First-principles data

Nb2GaC MAX phase [P63/mmc] (+1.6% biaxial strain in the (10-10) plane) was studied in PBEsol+DMFT, where its maximum dynamically screened moment of a d shell in the paramagnetic state equals 0.000 μ_B, its largest instantaneous d-electron local moment equals 1.696 μ_B and its QP mass enhancement equals 1.082.

a MnB4(110) slab [#71] (2 B termination above Mn) was studied in r2SCAN, where its B surface-atom displacement along the outward normal, referenced to the slab center equals -0.12 angstrom.

Within r2SCAN, Zr2PtGa8 [P4/mmm] is found to have an ε″ (interband, 3 eV) of 19 and an ε″ (interband, 5 eV) of 11.

Within r²SCAN with HSE06 band edges, Gd on Bi's site in Ba5Bi2O10 [Cc] (site 4a at 0.02 0.35 0.7) is found to have a number of unpaired electrons outside 4f shells in charge state -1 of 1 and a number of unpaired electrons outside 4f shells in charge state -2 of 0.00.

ordered Hf0.5Ti0.5Sb0.5As0.5 [#164] was studied in r2SCAN (remark: metallic, and in good metals electrons carry most of the heat), where its Pugh's ratio B/G equals 1.81, its compressional wave velocity equals 4.83 km/s, its sound velocity v_T (shear mode) equals 2.72 km/s, its Debye-averaged speed of sound equals 3.03 km/s, its θ_Debye equals 330 K and its κ_min equals 0.77 W/m·K.

LaPt3P [P4mm] was studied in r2SCAN, where its La 5d PDOS per atom integrated over occupied states equals 2.1, its band center ε_5d − E_F of occupied La states equals -3.47 eV, its La 4f PDOS per atom integrated over occupied states equals 0.2, its band center ε_4f − E_F of occupied La states equals -2.51 eV, its Pt 5d PDOS per atom integrated over occupied states equals 8.8 and its band center ε_5d − E_F of occupied Pt states equals -3.78 eV.

Within HSE06, SnGa2Te4 [#97] is found to have a calculated direct band gap of 1.36 eV and a bandgap calculated with spin–orbit coupling (SOC) of 0.86 eV.

P-type conduction in Ba2SiS4 [#11] was studied in HSE06 with spin–orbit coupling, where its thermoelectric power at 900 K and a carrier density of 1e+18 cm⁻³ equals 742 uV/K, its thermoelectric power at 900 K and a carrier density of 1e+19 cm⁻³ equals 543 uV/K, its thermoelectric power at 900 K and a carrier density of 1e+20 cm⁻³ equals 346 uV/K and its thermoelectric power at 900 K and a carrier density of 1e+21 cm⁻³ equals 159 uV/K.

Within r²SCAN+rVV10, BiAgEu [#194] is found to have a g(E_F) of 0.16 per eV per atom.

Within r²SCAN+rVV10 shifted to the HSE06 gap, Mo2WTe4Se2 [#156] is found to have a calculated absorption onset relative to the band gap of 0.60 eV, a lowest photon energy with direct absorption coefficient α_dir ≥ 10 μm⁻¹ of 1.73 eV, a direct absorption coefficient at 589 nm of 30 per μm and a maximum theoretical PV efficiency for a 0.5-micrometer-thick absorber (direct absorption only) of 16.2 %.

Within r²SCAN+rVV10, a-B0.427C0.348N0.225:H (11 at.% H, 3.148 g/cc) (remark: a learned potential made the glass; the glass is under strong stress) is found to have an average B Born effective charge Z* of 1.62 e, an average C Born effective charge Z* of -0.70 e, an average H Born effective charge Z* of 0.12 e and an average N Born effective charge Z* of -2.06 e.

Within PBEsol, Si5C [#156] ((0001) in-plane biaxial strain of -0.8%) is found to have a near-Fermi-level density of states (DOS, window half-width ≈ 0.2 eV) of 0.152 states/eV per atom, a strain energy of 1.172 meV/atom and a mean in-plane stress σ_∥ (positive = tensile) of -1.472 GPa.

Co3Fe [#221] was studied in r2SCAN, where its maximum local moment m_max equals 2.92 μ_B, its spontaneous magnetization equals 2.15 T, its absolute spin polarisation at the Fermi level equals 54 % and its E(lowest non-FM order) − E(FM) equals 191 meV per magnetic atom.

Within r2SCAN, AlMn5Ta2B2 [#127] is found to have a density of states at the Fermi energy including spin-orbit interaction of 0.35 per eV per atom and an E_coh with spin-orbit coupling of 5.06 eV per atom.

CrFeLa2O6 [#14] (T/K = 300) was studied in r²SCAN+U, where its a-axis lattice thermal conductivity of a single 100 nm grain equals 3.2 W/m·K, its b-axis lattice thermal conductivity of a single 100 nm grain equals 2.9 W/m·K and its lattice thermal conductivity along the c axis within a single 100 nm grain equals 3.0 W/m·K.

Within PBEsol, BaSeBr [#71] (uniaxial strain ∥ [010]: -4.5%) is found to have a strain energy of 4.537 meV/atom and a uniaxial stress (+ tensile, − compressive) of -0.932 GPa.

Within r²SCAN+rVV10 with HSE06 band edges, TiN(001) on α-cristobalite-type SiO2(001) is found to have an n-type SBH of 2.23 eV.

Within r²SCAN+rVV10, C21H13ClO [P-1] is found to have a m_e* of 2.90 m_e.

Within r²SCAN+rVV10, ordered Ga0.5Al0.5Sb [#115] is found to have a % change in a per 1% change in cell volume of 0.34 and a percent c-axis strain at 1% volumetric strain of 0.32.

Within r²SCAN+rVV10, amorphous Zr53Ti47 oxide (remark: a learned potential made the glass) is found to have a κ_min (Cahill-Pohl, 300 K) of 1.1 W/m·K, a Cahill–Pohl κ_min(T → ∞) of 1.3 W/m·K, a longitudinal sound speed c_L of 6.24 km/s and a transverse sound velocity v_t of 3.24 km/s.

CuAu2Ge [#123] was studied in r2SCAN, where its Au 5d partial density of states at the Fermi level per eV per Au atom equals 0.085, its Cu 3d partial density of states at the Fermi level per eV per Cu atom equals 0.093, its Ge 4s partial density of states at the Fermi level per eV per Ge atom equals 0.069 and its Ge 4p partial density of states at the Fermi level per eV per Ge atom equals 0.39.

Within HSE06, the O 1s core level of bixbyite In2O3 [Ia-3] is found to have an E_B referred to the valence-band maximum (VBM) of 526.40 eV.

Within r2SCAN, Au3Ba [#166] is found to have a spectral reflectance R(λ) at 450 nm of 42 %, a spectral reflectance R(λ) at 550 nm of 46 %, a spectral reflectance R(λ) at 633 nm of 58 % and a spectral reflectance R(λ) at 650 nm of 60 %.

Within HSE06, substitutional titanium on the gallium site complexed with substitutional beryllium on the gallium site in monoclinic Ga2O3 is found to have a net magnetic moment of the defect with charge +1 of 1 μ_B, a net magnetic moment of the defect with charge 0 of 0 μ_B and a net magnetic moment of the defect with charge -1 of 1 μ_B.

Substitutional chlorine on the oxygen site in rhombohedral AlBiO3 [#161] was studied in HSE06 (remark: further charges may be stable), where its charge-state transition level (0/+1) referenced to the VBM equals 4.14 eV and its charge-state transition level (0/+1) under the CBM equals 0.00 eV.

Within HSE06, substitutional beryllium on the aluminum site in a-AlHfO (atomic ratio Al:Hf:O = 25:12.5:62.5) (remark: this method missed its lab check; a learned potential made the glass) is found to have a standard deviation of the site distribution of vertical levels for the 0 to -1 transition, referenced to the valence band top of 0.29 eV.

MgCu3Li3Te4 [#160] was studied in r²SCAN+rVV10, where its modulus of elasticity in shear equals 31 GPa and its Young's modulus equals 78 GPa.

Within DD-RSH-CAM, substitutional chromium on the gallium site in GaTeCl [#58] is found to have a charge-state transition level (-1/0) referenced to the VBM of 1.32 eV, a charge-state transition level (-1/0) under the CBM of 2.28 eV and a charge-state transition level (-3/-1) referenced to the VBM of 3.45 eV.

TlBr3 [#148] was studied in HSE06, where its calculated direct band gap equals 2.53 eV, its bandgap calculated with spin–orbit coupling (SOC) equals 2.28 eV and its calculated min. direct gap (incl. SOC) equals 2.39 eV.

Within r²SCAN with spin–orbit coupling, Co3Ga [Immm] is found to have a MAE/V of 0.69 MJ/m³, a magnetic anisotropy energy (MAE) of 0.066 meV per magnetic atom, a magnetic hardness parameter √(K/(μ₀M_s²)) of 0.71, a theoretical limit of the magnetic energy product (BH)_max of 336 kJ/m³ and a spin contribution to the magnetization of 1.30 T.

Within r2SCAN, ordered Sr0.25Ca0.75Zn2 [#160] is found to have a g(E_F) of 0.53 per eV per atom.

Within r2SCAN, Fe4Ir5Ga [P4/mmm] (remark: metallic, and in good metals electrons carry most of the heat) is found to have a Pugh's ratio B/G of 2.70, a compressional wave velocity of 4.98 km/s, a sound velocity v_T (shear mode) of 2.48 km/s, a Debye-averaged speed of sound of 2.78 km/s, a θ_Debye of 348 K and a κ_min of 0.98 W/m·K.